Computed values

Calculations on CsSrTaSe4 (space group P21/m) with r²SCAN+rVV10 yield a volume of the conventional unit cell (Z = 2) of 476.6 Å³ and a volume per atom of 34.04 Å³.
With r²SCAN+D3(BJ), we obtain for VSeBr (space group P2$_1$/m) a unit cell volume of 137.7 Å³ and a number of atoms in the cell of 6.